DFT results

MgCdZn3Se5 [R3m, rhombohedral] / BLYP / unit cell volume (hexagonal axes, 30 atoms): 813.3 Å³ / volume per atom: 27.11 Å³
TiZn2Al5 [P-1] / PET-OMAD-S (machine-learned potential) / unit cell volume: 124.1 Å³ / number of atoms in the cell: 8
CoReN2 [P-6, hexagonal] / r2SCAN meta-GGA / unit cell volume (Z = 7): 299.0 Å³ / volume per atom: 10.68 Å³
ScAlO3 [R3c] / DFT (PBEsol) / unit cell volume (hexagonal axes, 30 atoms): 292.6 Å³
Ti4RuIrSi4 [C2/m] / optB88-vdW / unit cell volume: 298.6 Å³ / number of formula units Z: 2
K3Na2I5 [Immm, orthorhombic] / HSE06 hybrid DFT / unit cell volume (20 atoms): 820.2 Å³ / volume per atom: 41.01 Å³
BaBi2B2O7 [R32, rhombohedral] / MACE-MPA-0+D3(BJ) (machine-learned potential) / unit cell volume (hexagonal axes): 528.9 Å³ / number of formula units Z: 3 / volume per atom: 14.69 Å³
ThIr2 [Fd-3m] / DFT-LDA / unit cell volume (Z = 8): 438.4 Å³
Mn2PtAl [I4/mmm, tetragonal] / r2SCAN meta-GGA / unit cell volume (Z = 2): 117.7 Å³
TaW2NbC3 [Cm] / DFT (PBEsol) / unit cell volume (14 atoms): 162.3 Å³
ScInB2O6 [R-3, rhombohedral] / DFT (PBEsol) / unit cell volume (hexagonal axes, 30 atoms): 307.1 Å³
MgBeC [P4/nmm, tetragonal] / r2SCAN+rVV10 / unit cell volume (6 atoms): 54.18 Å³
Al3B3N3SbP2 [P31m] / r2SCAN meta-GGA / unit cell volume: 148.0 Å³ / number of atoms in the cell: 12 / volume per atom: 12.33 Å³
ZnHfN2 [P3m1, trigonal] / PET-OMAD-S+D3(BJ) (machine-learned potential) / unit cell volume (Z = 1): 46.43 Å³
CSi7 [Cm, monoclinic] / DFT (PBEsol) / unit cell volume (16 atoms): 275.2 Å³ / volume per atom: 17.20 Å³
LaSc7Al24N32 [Cmm2, orthorhombic] / r2SCANh / unit cell volume (Z = 2): 1477 Å³
calcium dicarbide-II [C2/c, monoclinic] / HSE06 hybrid DFT / unit cell volume (12 atoms): 193.6 Å³
PbMgSe2 [Pmmn, orthorhombic] / vdW-DF2 / unit cell volume (Z = 2): 263.3 Å³
magnesium metagermanate [C2/m, monoclinic] / MACE-MPA-0 (machine-learned potential) / unit cell volume (20 atoms): 209.5 Å³ / volume per atom: 10.48 Å³
SrNi2Ge2 [I4/mmm, tetragonal] / DFT (PBE) / unit cell volume: 182.6 Å³ / number of formula units Z: 2
HfZrTiO6 [P3m1, trigonal] / DFT (PBEsol) / unit cell volume: 91.63 Å³ / number of atoms in the cell: 9
Pd15S2 [R-3] / r2SCAN meta-GGA / unit cell volume (hexagonal axes, Z = 3): 772.1 Å³ / volume per atom: 15.14 Å³
TiMn6Si6 [P6/mmm, hexagonal] / r2SCAN meta-GGA / unit cell volume: 164.6 Å³ / number of atoms in the cell: 13
CuGa2Te4 [P-42m, tetragonal] / r2SCAN meta-GGA / unit cell volume: 206.8 Å³ / number of atoms in the cell: 7
Ba2CuAuAs2 [C2/m] / DFT (PBEsol) / unit cell volume (24 atoms): 611.6 Å³
orthorhombic silicon monophosphide [Cmc21, orthorhombic] / HSE06 hybrid DFT / unit cell volume (48 atoms): 1120 Å³
Cs3RbSn4Bi4 [Cm, monoclinic] / DFT (PBEsol) / unit cell volume: 999.7 Å³ / number of atoms in the cell: 24 / volume per atom: 41.66 Å³
Ba2AuN [R3m] / MS-B86bl / unit cell volume (hexagonal axes): 344.0 Å³ / number of formula units Z: 3
Hg3ZnTe4 [Amm2, orthorhombic] / SOGGA11 / unit cell volume (16 atoms): 585.9 Å³
AgMn2FeTe4 [P-4m2, tetragonal] / r2SCAN meta-GGA / unit cell volume: 243.4 Å³ / number of atoms in the cell: 8 / volume per atom: 30.42 Å³
InSb5 [P-3m1, trigonal] / r2SCAN+rVV10 / unit cell volume (Z = 1): 171.7 Å³ / volume per atom: 28.61 Å³
CsTlY2Se4 [P2/m, monoclinic] / r2SCAN+rVV10 / unit cell volume: 243.1 Å³ / number of formula units Z: 1